Simulation summary

Sr2Al9 (space group R-3c)
functional: DFT-r2SCAN
formation energy: -0.18 eV/atom

MoVS4 (space group P2/m)
functional: rVV10
formation energy: -0.85 eV/atom